Computed values

| Crystal | System | Method | Magnetic moment (q = -3) [μ_B] |
|---|---|---|---|
| hexagonal lanthanum oxide | (Y(La)–V(La)) defect complex | hybrid DFT (HSE06) | 0 |